Simulation summary

r2SCAN+U+rVV10 gives monoclinic Ag1 Cl6 Cu1 K2 (C2/m) a nearest-neighbour Cu–Cl distance of 2.28 Å, a nearest-neighbour Ag–Cl distance of 2.41 Å and a nearest-neighbour K–Cl distance of 3.23 Å.
r2SCAN + SOC predicts that conduction-band electrons in triclinic Al1 Ga1 Mg1 Se3 Te1 (P1) has a peak thermoelectric power factor per relaxation time at 300 K of 6.6 ×10¹⁰ W/(m K² s), a peak thermoelectric power factor per relaxation time at 600 K of 19 ×10¹⁰ W/(m K² s) and a peak thermoelectric power factor per relaxation time at 900 K of 34 ×10¹⁰ W/(m K² s).